DFT results

Task: estimate the r2SCAN+rVV10 result for U3TiSb5 [P63/mcm].
Answer: intraband plasma frequency 2.42 eV, vF,rms 2.90 ×10⁵ m/s, λ × ρ0 32.0 ×10⁻¹⁶ Ω m², lowest free-carrier plasma energy 1.78 eV, largest principal plasma frequency 3.35 eV and ρλ along the most favorable axis 18.6 ×10⁻¹⁶ Ω m²

Q: What does r2SCAN meta-GGA give for IrNbP [P6̄2m, hexagonal]?
A: The intraband plasma frequency is 2.15 eV, the vF,rms is 2.06 ×10⁵ m/s, the λ × ρ0 is 25.3 ×10⁻¹⁶ Ω m², the lowest free-carrier plasma energy is 2.04 eV, the largest principal plasma frequency is 2.35 eV and the ρλ along the most favorable axis is 17.0 ×10⁻¹⁶ Ω m².

Q: What does r2SCAN meta-GGA give for RuNiMg₂Ge₂ [Ibam, orthorhombic]?
A: The intraband plasma frequency is 3.22 eV, the vF,rms is 4.12 ×10⁵ m/s, the λ × ρ0 is 20.4 ×10⁻¹⁶ Ω m², the lowest free-carrier plasma energy is 2.61 eV, the largest principal plasma frequency is 4.03 eV and the ρλ along the most favorable axis is 13.5 ×10⁻¹⁶ Ω m².

Q: What does r2SCAN meta-GGA give for RhFeTi₂ [Fm3̄m, cubic]?
A: The intraband plasma frequency is 4.57 eV, the vF,rms is 4.45 ×10⁵ m/s, the λ × ρ0 is 10.8 ×10⁻¹⁶ Ω m² and the transport spin polarization Pt is 53 %.

Q: What does r2SCAN meta-GGA give for Ga₂CuY [Cmmm, orthorhombic]?
A: The intraband plasma frequency is 5.40 eV, the vF,rms is 6.80 ×10⁵ m/s, the λ × ρ0 is 12.0 ×10⁻¹⁶ Ω m², the lowest free-carrier plasma energy is 4.82 eV, the largest principal plasma frequency is 5.70 eV and the ρλ along the most favorable axis is 10.5 ×10⁻¹⁶ Ω m².

Task: estimate the r2SCAN meta-GGA result for RuMgLa₂Ca [P4/mmm, tetragonal].
Answer: intraband plasma frequency 2.82 eV, vF,rms 3.63 ×10⁵ m/s, λ × ρ0 24.8 ×10⁻¹⁶ Ω m², lowest free-carrier plasma energy 2.56 eV, largest principal plasma frequency 2.94 eV and ρλ along the most favorable axis 23.3 ×10⁻¹⁶ Ω m²